When rhombohedral MgHg₂Zn₂Te₅ (space group R3m) is calculated with PET-OMat-S (machine-learned potential), the ΔH_f is -0.41 eV/atom.
When Mo2Te3S (space group P3m1) is calculated with r2SCAN+SOC, the hole-band spin splitting is 0.00 meV, the spin-splitting coefficient α_VB is 0.12 eV Å and the conduction-band spin splitting is 27 meV.
When a rhombohedral RbSmSe₂(101̄4)/TiO₂(100) (P4₂/mnm) junction is calculated with r2SCAN+rVV10, the work of separation W_sep is 0.695 J/m^2, the minimum interfacial distance is 2.33 Å and the interface dipole potential is -1.30 eV.
When tetragonal LaFeCoSi₂ (space group I4̄m2) is calculated with r2SCAN, the average Bader volume of La is 20.2 Å³, the average Bader volume of Fe is 13.8 Å³, the average Bader volume of Co is 14.1 Å³ and the average Bader volume of Si is 16.9 Å³.
When Ir3NiSi2 (space group Ibam) is calculated with LAK, the DOS near E_F (about ±0.4 eV) is 0.582 states/eV per atom.
When the monoclinic Ba₂Bi₂O₅(011)/cubic RbH(100) interface is calculated with r2SCAN+rVV10 with HSE06 band edges, the VBO (film relative to the substrate) is -0.20 eV and the CBO (film relative to the substrate) is -1.37 eV.
When tetragonal CrRuO₅ (space group P4̄2₁m) is calculated with r2SCAN+rVV10, the total magnetic moment per atom is 0.29 μB/atom.
When the (0 0 1) facet of Ba₂GdNbO₆ double perovskite (space group I4/m) (top layer GdNbO₄, then O, from the bulk band edges) is calculated with r2SCAN, the surface electron affinity χ is 1.92 eV.